Calculated properties

* Fe2Ir2Co2GaSi (P-4m2, No. 115): GGA-PBEsol cell volume (Z = 1) 97.58 Å³